Compound, Symmetry, Theory, Result
Mg3MnNi8, R3m, r2SCAN + SOC, magneto-crystalline anisotropy energy E_MCA -0.0057 meV per magnetic atom; spin-only saturation magnetization μ₀M_s 0.58 T
CrVTi, #107, r2SCAN + SOC, magneto-crystalline anisotropy energy E_MCA -0.013 meV per magnetic atom